First-principles data

DFT-r2SCAN predicts that Ni₂GaAl₂ (P3̄m1, #164) (spin-orbit: if heavy) has a ρ(300 K) for 8 nm × 8 nm wire (r2SCAN, SOC-corrected where applicable) of 16.8 μΩ-cm.